First-principles data

According to r2SCAN+rVV10, AuInSe2 (space group P42/m) (at 300 K) has a median v_g of heat-carrying phonons along the κ_max direction of 1.7 km s⁻¹ and a median relaxation time τ of the heat carriers in the direction of maximum thermal conductivity of 8.1 ps.
At the r2SCAN level, Rb2ScSi4O10F (space group I4/m) (temp. 300 K) shows a median speed of heat-carrying phonons of 2.2 km s⁻¹.
According to r2SCAN+U, MnVSbO6 (space group Pbcn) (temp. 300 K) has a median speed of the phonons responsible for heat conduction along the hardest heat-flow direction of 3.1 km s⁻¹ and a median τ of heat-carrying phonons along the direction of lowest κ of 24 ps.
According to r2SCAN, Ca2ZnAsP (space group Cmc2_1) (temp. 300 K) has a median v_g of heat-carrying phonons along the κ_max direction of 2.2 km s⁻¹ and a median relaxation time τ of the heat carriers in the direction of maximum thermal conductivity of 7.4 ps.
At the r2SCAN+rVV10 level, YPSe3S (space group P-1) (temp. 600 K) shows a median v_g of heat-carrying phonons along the κ_max direction of 1.5 km s⁻¹ and a median relaxation time τ of the heat carriers in the direction of maximum thermal conductivity of 6.2 ps.
At the r2SCAN+rVV10 level, Y2SiCl2 (space group P-3m1) (temp. 300 K) shows a median v_g of heat-carrying phonons along the κ_max direction of 2.1 km s⁻¹ and a median relaxation time τ of the heat carriers in the direction of maximum thermal conductivity of 14 ps.
At the r2SCAN level, SrCuScSe3 (space group Cmcm) (temp. 300 K) shows a median speed of the phonons responsible for heat conduction along the hardest heat-flow direction of 2.0 km s⁻¹ and a median τ of heat-carrying phonons along the direction of lowest κ of 16 ps.
At the r2SCAN+rVV10 level, BaAu2GeS4 (space group I222) (at 600 K) shows a median speed of the phonons responsible for heat conduction along the hardest heat-flow direction of 0.98 km s⁻¹ and a median τ of heat-carrying phonons along the direction of lowest κ of 7.1 ps.
At the r2SCAN+rVV10 level, gadolinium sesquichloride (space group C2/m) (temp. 300 K) shows a median speed of the phonons responsible for heat conduction along the hardest heat-flow direction of 1.1 km s⁻¹ and a median τ of heat-carrying phonons along the direction of lowest κ of 23 ps.
According to r2SCAN, SrPbCdO2Br2 (space group Cm) (temp. 300 K) has a median v_g of heat-carrying phonons along the κ_max direction of 1.1 km s⁻¹ and a median relaxation time τ of the heat carriers in the direction of maximum thermal conductivity of 5.4 ps.
According to r2SCAN, CaPdIrO6 (space group P-31c) (at 600 K) has a median v_g of heat-carrying phonons along the κ_max direction of 2.3 km s⁻¹ and a median relaxation time τ of the heat carriers in the direction of maximum thermal conductivity of 5.7 ps.
At the r2SCAN+rVV10 level, Y2CBr2 (space group R-3m) (temp. 300 K) shows a median speed of the phonons responsible for heat conduction along the hardest heat-flow direction of 1.6 km s⁻¹ and a median τ of heat-carrying phonons along the direction of lowest κ of 54 ps.
At the r2SCAN level, KBOC (space group R3m) (temp. 600 K) shows a median speed of heat-carrying phonons of 2.3 km s⁻¹.
At the r2SCAN+rVV10 level, Ba2ScGaSe5 (space group Cmc2_1) (temp. 300 K) shows a median v_g of heat-carrying phonons along the κ_max direction of 1.4 km s⁻¹ and a median relaxation time τ of the heat carriers in the direction of maximum thermal conductivity of 9.7 ps.
According to r2SCAN, NaErS2 (space group R-3m) (temp. 600 K) has a median speed of the phonons responsible for heat conduction along the hardest heat-flow direction of 1.9 km s⁻¹ and a median τ of heat-carrying phonons along the direction of lowest κ of 12 ps.
At the r2SCAN+U level, AgNi(SO4)2 (space group P-1) (temp. 300 K) shows a median speed of the phonons responsible for heat conduction along the hardest heat-flow direction of 1.1 km s⁻¹.
According to r2SCAN+rVV10, gallium monotelluride (space group R-3m) (temp. 600 K) has a median v_g of heat-carrying phonons along the κ_max direction of 1.5 km s⁻¹ and a median relaxation time τ of the heat carriers in the direction of maximum thermal conductivity of 20 ps.
At the r2SCAN level, BaSi(PO4)2 (space group C2/m) (temp. 600 K) shows a median speed of the phonons responsible for heat conduction along the hardest heat-flow direction of 2.4 km s⁻¹ and a median τ of heat-carrying phonons along the direction of lowest κ of 4.4 ps.
At the r2SCAN+rVV10 level, A7 elemental phosphorus (space group R-3m) (temp. 600 K) shows a median v_g of heat-carrying phonons along the κ_max direction of 2.9 km s⁻¹ and a median relaxation time τ of the heat carriers in the direction of maximum thermal conductivity of 2.9 ps.
According to r2SCAN+rVV10, Rb2CoFeS4 (space group Fddd) (at 300 K) (remark: These force constants put the top of the spectrum at 394 cm⁻¹, where frozen waves give 440, so the fit is doubtful) has a median speed of the phonons responsible for heat conduction along the hardest heat-flow direction of 1.2 km s⁻¹ and a median τ of heat-carrying phonons along the direction of lowest κ of 6.6 ps.
At the r2SCAN level, post-perovskite CaPtO3 (temp. 300 K) shows a median v_g of heat-carrying phonons along the κ_max direction of 2.7 km s⁻¹ and a median relaxation time τ of the heat carriers in the direction of maximum thermal conductivity of 13 ps.
According to r2SCAN+rVV10, K2SiP2 (space group Ibam) (temp. 600 K) has a median speed of the phonons responsible for heat conduction along the hardest heat-flow direction of 1.6 km s⁻¹ and a median τ of heat-carrying phonons along the direction of lowest κ of 2.1 ps.
At the r2SCAN level, Ba3Mn2S7 (space group I4/mmm) (temp. 300 K) shows a median speed of the phonons responsible for heat conduction along the hardest heat-flow direction of 1.7 km s⁻¹ and a median τ of heat-carrying phonons along the direction of lowest κ of 4.0 ps.
At the r2SCAN+rVV10 level, CuTeSeCl (space group P2_1/c) (temp. 300 K) shows a median v_g of heat-carrying phonons along the κ_max direction of 1.4 km s⁻¹ and a median relaxation time τ of the heat carriers in the direction of maximum thermal conductivity of 17 ps.
At the r2SCAN level, KGd2CuS4 (space group Cmcm) (temp. 300 K) shows a median v_g of heat-carrying phonons along the κ_max direction of 1.6 km s⁻¹ and a median relaxation time τ of the heat carriers in the direction of maximum thermal conductivity of 14 ps.
According to r2SCAN, Ca2ZrS4 (space group Pbam) (temp. 300 K) has a median speed of the phonons responsible for heat conduction along the hardest heat-flow direction of 2.2 km s⁻¹ and a median τ of heat-carrying phonons along the direction of lowest κ of 6.7 ps.
At the r2SCAN level, CuTaO3F (space group P-1) (temp. 300 K) shows a median v_g of heat-carrying phonons along the κ_max direction of 2.4 km s⁻¹ and a median relaxation time τ of the heat carriers in the direction of maximum thermal conductivity of 15 ps.
At the r2SCAN+U level, Co2Mn3O8 (space group Pmn2_1) (temp. 600 K) shows a median speed of the phonons responsible for heat conduction along the hardest heat-flow direction of 3.0 km s⁻¹ and a median τ of heat-carrying phonons along the direction of lowest κ of 10 ps.
According to r2SCAN, Ag2GeTeO6 (space group P-31c) (at 300 K) has a median v_g of heat-carrying phonons along the κ_max direction of 1.9 km s⁻¹ and a median relaxation time τ of the heat carriers in the direction of maximum thermal conductivity of 1.4 ps.
According to r2SCAN, Nd2Fe2O3Se2 (space group I4/mmm) (temp. 600 K) has a median speed of the phonons responsible for heat conduction along the hardest heat-flow direction of 1.4 km s⁻¹ and a median τ of heat-carrying phonons along the direction of lowest κ of 4.5 ps.
At the r2SCAN level, NbAu2 (space group P6/mmm) (at 300 K) (remark: These force constants put the top of the spectrum at 198 cm⁻¹, where frozen waves give 189, so the fit is doubtful) shows a median speed of the phonons responsible for heat conduction along the hardest heat-flow direction of 1.6 km s⁻¹ and a median τ of heat-carrying phonons along the direction of lowest κ of 10 ps.
At the r2SCAN level, YNb3S6 (space group P63/mcm) (at 600 K) shows a median v_g of heat-carrying phonons along the κ_max direction of 2.5 km s⁻¹ and a median relaxation time τ of the heat carriers in the direction of maximum thermal conductivity of 8.3 ps.